Simulation summary

hexagonal CrP₂ in P6̄m2 | DFT-r2SCAN | cell volume 43.11 Å³ | number of formula units Z 1
tetragonal Zr₂GeSiO₈ in I4̄m2 | rigid-ion Morse (force field) | cell volume 272.9 Å³ | number of formula units Z 2